First-principles data

We ran DD-r2SCANH on KNaZnO2 [C2/c] and found that its calculated energy band gap is 5.0 eV.